DFT results

Q: What does DFT (r2SCAN) give for shandite-type Ni₃Sn₂S₂?
A: The real permittivity ε′ at 633 nm is -1.6 and the ε2 at 633 nm is 17.